{"compound": "CdNi2Cl6", "space_group": "P-31m, no. 162", "method": "r2SCAN+U+rVV10", "formation energy [eV/atom]": -1.13}
{"compound": "Rb3GeSe3", "space_group": "C2/m, no. 12", "method": "r2SCAN+rVV10", "formation energy [eV/atom]": -1.17}
{"compound": "CoNb2(P2O7)3", "space_group": "P2_1/c, no. 14", "method": "r2SCAN+U", "formation energy [eV/atom]": -2.52}
{"compound": "NiGeSe", "space_group": "Pca2_1, no. 29", "method": "r²SCAN", "formation energy [eV/atom]": -0.30}
{"compound": "NaLiPuBr6", "space_group": "P-31c, no. 163", "method": "r2SCAN+U", "formation energy [eV/atom]": -1.68}
{"compound": "K2LiTbCl6", "space_group": "P2_1/c, no. 14", "method": "r2SCAN+rVV10", "formation energy [eV/atom]": -2.46}
{"compound": "La2ZnO4", "space_group": "I4/mmm, no. 139", "method": "r²SCAN", "formation energy [eV/atom]": -3.03}
{"compound": "Nb3Mo3RuCu", "space_group": "Pmm2, no. 25", "method": "PET-OMat-S (machine-learned potential)", "formation energy [eV/atom]": 0.03}
{"compound": "C19H17N", "space_group": "P21", "method": "r2SCAN+rVV10", "formation energy [eV/atom]": 0.00}
{"compound": "BaGa2GeSe6", "space_group": "P1, no. 1", "method": "HSE", "formation energy [eV/atom]": -0.96}
{"compound": "C10H10Br2O6", "space_group": "Cc, no. 9", "method": "r2SCAN+rVV10", "formation energy [eV/atom]": -0.42}
{"compound": "Hf3CoSi3", "space_group": "C2/m, no. 12", "method": "r²SCAN", "formation energy [eV/atom]": -0.84}